Calculated properties

compound; symmetry; functional; Im ε_inter at ħω = 0.5 eV; Im ε_inter at ħω = 0.75 eV; Im ε_inter at ħω = 1 eV; Im ε_inter at ħω = 1.25 eV; Im ε_inter at ħω = 1.5 eV; Im ε_inter at ħω = 2 eV
YIrGe; P6̄2m; r²SCAN; 17; 19; 17; 22; 19; 12